crystal	symmetry	theory	calculated min. direct gap [eV]
triclinic UNa3Cl7	P1	hybrid DFT (HSE06)	3.25